First-principles data

At the r2SCAN level, BaAg2Nb2O7 (Imm2, no. 44) shows a Ps of 35.0 μC cm⁻², an upper bound on the polarization switching barrier of 10.5 meV atom⁻¹, an upper bound on the polar well depth of 7.5 meV atom⁻¹, an upper limit of the intrinsic coercive field of 11.9 MV/cm and an energy difference ΔE (non-polar reference minus polar structure) of 7.5 meV atom⁻¹.